DFT results

SrCu2Al3 (space group Cmcm) by DFT-r2SCAN → elastic constant (C11) 117 GPa, elastic constant (C12) 54.2 GPa, elastic constant (C13) 32.0 GPa, elastic constant (C22) 135 GPa, elastic constant (C23) 53.3 GPa, elastic constant (C33) 174 GPa